{"formula": "AlO4W", "sg": "C2/m, No. 12", "xc": "r²SCAN", "calculated VBM–CBM gap [eV]": 1.40}
{"formula": "CrLi4O6Pb", "sg": "C2, No. 5", "xc": "HSE", "calculated VBM–CBM gap [eV]": 2.70}
{"formula": "CoLuO3Rb", "sg": "Cmcm, No. 63", "xc": "HSE", "calculated VBM–CBM gap [eV]": 3.58}
{"formula": "La2SSeTe4", "sg": "Amm2, No. 38", "xc": "HSE06+D3(BJ)", "calculated VBM–CBM gap [eV]": 0.00}